DFT (r2SCAN) run on trigonal CaGa2Se2Br2 in P3m1 finished: m*_DOS,e = 0.27 m_e, electron effective mass in the lightest direction = 0.17 m_e, heaviest principal electron mass = 0.92 m_e, energy of the next band above the CBM at the same k-point, relative to the CBM = 1.09 eV, m*_DOS,h = 3.61 m_e, effective hole mass mh* along the direction of smallest mass = 1.26 m_e
hybrid DFT (HSE06) run on CsBeI3 in R3m finished: computed E_gap = 4.18 eV